DFT results

crystal & symmetry & theory & remark & energy relative to the I-42d order [meV/atom] \\
\hline
orthorhombic SnCdAs2 & Pmn21 & HSE06 hybrid DFT & doubtful: it includes the strain energy of another functional's geometry & 53.98 \\